DFT results

| compound | symmetry | functional | result | measured |
|---|---|---|---|---|
| Ta3MgN4 | P-3m1, #164 | DFT-r2SCAN | shear modulus 80 GPa; Young's modulus 220 GPa | - |
| As2Te2S | R-3m, #166 | r²SCAN+rVV10 | shear modulus 23 GPa; Young's modulus 58 GPa | - |
| HfNb2C2 | Immm | DFT-r2SCAN | shear modulus 138 GPa; Young's modulus 341 GPa; Poisson ratio 0.23; density 9.28 g/cm³; hydrostatic bulk modulus 211 GPa; universal anisotropy index 0.52 | - |
| C12H22N2O2S2 | P-1, #2 | r²SCAN+rVV10 | shear modulus 7.0 GPa; Young's modulus 18.2 GPa; Poisson ratio 0.29; density 1.44 g/cm³; hydrostatic bulk modulus 13.7 GPa; universal anisotropy index 3.6 | - |
| La2Pd4InSn | P-3m1 | DFT-r2SCAN | shear modulus 32.4 GPa; Young's modulus 86.7 GPa; Poisson ratio 0.34; density 8.80 g/cm³; hydrostatic bulk modulus 88.2 GPa; universal anisotropy index 0.08 | - |
| SrCo4B4 | P42/n | DFT-r2SCAN | shear modulus 116 GPa; Young's modulus 291 GPa; Poisson ratio 0.26; density 6.45 g/cm³; hydrostatic bulk modulus 197 GPa; universal anisotropy index 0.28 | - |
| La3Pt8Ga3 | C2/m | DFT-r2SCAN | shear modulus 36 GPa; Young's modulus 99 GPa | - |
| Al7Mg5O16 | P2/m, #10 | DFT-r2SCAN | shear modulus 88.1 GPa; Young's modulus 229 GPa; Poisson ratio 0.30; density 3.49 g/cm³; hydrostatic bulk modulus 188 GPa; universal anisotropy index 0.73 | - |
| MgCs4Cl6 | R-3c, #167 | r²SCAN+rVV10 | shear modulus 10 GPa; Young's modulus 25 GPa | - |
| PbAg3S4 | I-42m, #121 | r²SCAN+rVV10 | shear modulus 10 GPa; Young's modulus 30 GPa | - |
| InReZr2 | P4/mmm, #123 | DFT-r2SCAN | shear modulus 66 GPa; Young's modulus 170 GPa | - |
| Rh5FeMg4 | P4/mmm, #123 | DFT-r2SCAN | shear modulus 74.1 GPa; Young's modulus 189 GPa; Poisson ratio 0.28; density 7.67 g/cm³; hydrostatic bulk modulus 141 GPa; universal anisotropy index 0.21 | - |
| Sc3AsTe2 | C2/m, #12 | DFT-PBEsol | shear modulus 44 GPa; Young's modulus 111 GPa | - |
| Th2Al2C3 | Pnnm | DFT-r2SCAN | shear modulus 111 GPa; Young's modulus 267 GPa | - |
| IrNiCuS4 | Imma, #74 | DFT-r2SCAN | shear modulus 49.8 GPa; Young's modulus 131 GPa; Poisson ratio 0.31; density 6.43 g/cm³; hydrostatic bulk modulus 118 GPa; universal anisotropy index 0.12 | - |
| YGd7O12 | I2_12_12_1, #24 | DFT-r2SCAN | shear modulus 59.6 GPa; Young's modulus 157 GPa; Poisson ratio 0.32; density 7.33 g/cm³; hydrostatic bulk modulus 143 GPa; universal anisotropy index 0.12 | - |
| O3-NiO2 | - | DFT-r2SCAN | shear modulus 44 GPa; Young's modulus 108 GPa | - |
| V5CoO12 | P1, #1 | r²SCAN+U | shear modulus 34.9 GPa; Young's modulus 89.6 GPa; Poisson ratio 0.28; density 3.49 g/cm³; hydrostatic bulk modulus 68.3 GPa; universal anisotropy index 0.36 | - |
| MnZnF4 | Pnc2, #30 | r²SCAN+U | shear modulus 29.0 GPa; Young's modulus 78.9 GPa; Poisson ratio 0.36; density 4.48 g/cm³; hydrostatic bulk modulus 94.0 GPa; universal anisotropy index 0.73 | - |
| Be2BPN4 | Pc, #7 | DFT-r2SCAN | shear modulus 236 GPa; Young's modulus 547 GPa | - |
| Fe2TiP2 | P-3m1, #164 | DFT-r2SCAN | shear modulus 67.0 GPa; Young's modulus 170 GPa; Poisson ratio 0.27; density 5.41 g/cm³; hydrostatic bulk modulus 120 GPa; universal anisotropy index 0.56 | - |
| AlGeP | P3m1, #156 | DFT-r2SCAN | shear modulus 52.7 GPa; Young's modulus 130 GPa; Poisson ratio 0.24; density 3.38 g/cm³; hydrostatic bulk modulus 83.0 GPa; universal anisotropy index 0.44 | - |
| ScZrAu4 | P4/mmm | DFT-r2SCAN | shear modulus 54.5 GPa; Young's modulus 146 GPa; Poisson ratio 0.34; density 13.8 g/cm³; hydrostatic bulk modulus 146 GPa; universal anisotropy index 2.0 | - |
| AuPb2I7 | P-1, #2 | r²SCAN+rVV10 | shear modulus 9.2 GPa; Young's modulus 23.4 GPa; Poisson ratio 0.28; density 6.48 g/cm³; hydrostatic bulk modulus 16.0 GPa; universal anisotropy index 1.2 | - |
| Cr2GaBaO8 | P-3, #147 | r²SCAN+U | shear modulus 33.4 GPa; Young's modulus 77.5 GPa; Poisson ratio 0.16; density 4.30 g/cm³; hydrostatic bulk modulus 36.7 GPa; universal anisotropy index 0.48 | - |
| BiTeSe4 | P2/m | r²SCAN+rVV10 | shear modulus 11.2 GPa; Young's modulus 30.5 GPa; Poisson ratio 0.36; density 6.53 g/cm³; hydrostatic bulk modulus 33.6 GPa; universal anisotropy index 3.4 | - |
| Hg3Cs2Se4 | Ibam, #72 | r²SCAN+rVV10 | shear modulus 11 GPa; Young's modulus 29 GPa | - |
| Ga2ZnRu4Sc | P4/mmm, #123 | DFT-r2SCAN | shear modulus 85.0 GPa; Young's modulus 222 GPa; Poisson ratio 0.31; density 9.59 g/cm³; hydrostatic bulk modulus 193 GPa; universal anisotropy index 0.43 | - |
| In2SrS4 | Fddd, #70 | r²SCAN+rVV10 | shear modulus 21.0 GPa; Young's modulus 53.9 GPa; Poisson ratio 0.28; density 4.11 g/cm³; hydrostatic bulk modulus 40.1 GPa; universal anisotropy index 0.38 | - |
| Pt2GaSb | Pmmn | DFT-r2SCAN | shear modulus 38 GPa; Young's modulus 104 GPa | - |
| SnCu2S3 | Fdd2, #43 | DFT-r2SCAN | shear modulus 29.3 GPa; Young's modulus 77.7 GPa; Poisson ratio 0.33; density 4.74 g/cm³; hydrostatic bulk modulus 74.7 GPa; universal anisotropy index 0.91 | SnCu2S3 (cubic, F-43m): density = 4.69 g/cm³ (X-ray density from lattice parameters) |
| Mo2Cs3O8 | C2/m, #12 | r²SCAN+U | shear modulus 10 GPa; Young's modulus 25 GPa | - |